Simulation summary

DFT (r2SCAN) run on EuRh(PO4)2 (C2/m) finished: Eu 5d projected DOS at the Fermi level (states/eV per Eu atom) = 0.011, Eu 4f projected DOS at the Fermi level (states/eV per Eu atom) = 4.27, Rh 4d projected DOS at the Fermi level (states/eV per Rh atom) = 1.08, P 3p projected DOS at the Fermi level (states/eV per P atom) = 0.011, O 2p projected DOS at the Fermi level (states/eV per O atom) = 0.14
DFT (r2SCAN) run on LaPtP (P-6m2, #187) finished: La 5d projected DOS at the Fermi level (states/eV per La atom) = 0.66, La 4f projected DOS at the Fermi level (states/eV per La atom) = 0.055, Pt 5d projected DOS at the Fermi level (states/eV per Pt atom) = 0.087, P 3p projected DOS at the Fermi level (states/eV per P atom) = 0.15
DFT (r2SCAN) run on Ca3TaNb2N6 (C2/m, #12) finished: Ca 3d projected DOS at the Fermi level (states/eV per Ca atom) = 0.17, Ta 5d projected DOS at the Fermi level (states/eV per Ta atom) = 0.55, Nb 4d projected DOS at the Fermi level (states/eV per Nb atom) = 1.22, N 2p projected DOS at the Fermi level (states/eV per N atom) = 0.15
DFT (r2SCAN) run on ScIr4Ga3 (P4/mmm, #123) finished: Sc 3d projected DOS at the Fermi level (states/eV per Sc atom) = 0.12, Ir 5d projected DOS at the Fermi level (states/eV per Ir atom) = 0.28, Ga 4s projected DOS at the Fermi level (states/eV per Ga atom) = 0.033, Ga 4p projected DOS at the Fermi level (states/eV per Ga atom) = 0.086
DFT (r2SCAN) run on Zr4PtZn (I422, #97) finished: Zr 4d projected DOS at the Fermi level (states/eV per Zr atom) = 1.02, Pt 5d projected DOS at the Fermi level (states/eV per Pt atom) = 0.17, Zn 3d projected DOS at the Fermi level (states/eV per Zn atom) = 0.024
DFT (r2SCAN) run on MnNiSi2 (Cm, #8) finished: Mn 3d projected DOS at the Fermi level (states/eV per Mn atom) = 0.37, Ni 3d projected DOS at the Fermi level (states/eV per Ni atom) = 0.037, Si 3p projected DOS at the Fermi level (states/eV per Si atom) = 0.023
DFT (r2SCAN) run on Zr6VRu5 (Immm) finished: Zr 4d projected DOS at the Fermi level (states/eV per Zr atom) = 0.34, V 3d projected DOS at the Fermi level (states/eV per V atom) = 0.45, Ru 4d projected DOS at the Fermi level (states/eV per Ru atom) = 0.20
DFT (r2SCAN) run on Pt3Tl2 (P6_3/mmc, #194) finished: Pt 5d projected DOS at the Fermi level (states/eV per Pt atom) = 0.10, Tl 6s projected DOS at the Fermi level (states/eV per Tl atom) = 0.011, Tl 6p projected DOS at the Fermi level (states/eV per Tl atom) = 0.056